DFT results

Ca1 Mn1 Na1 O12 P3 V2 (space group #15) by r²SCAN+U -> total spin moment per formula unit 0.00 μB
SmTaO4 (space group P2/c) by r2SCAN (remark: 4f moments left out) -> magnetic moment per formula unit 0.00 μB
Al4 Ga2 Ru1 (space group #63) by r2SCAN -> magnetic moment 0.00 μB per formula unit
HfGaAlSi (space group I-4m2) by r2SCAN -> total spin moment 0.00 μB/formula unit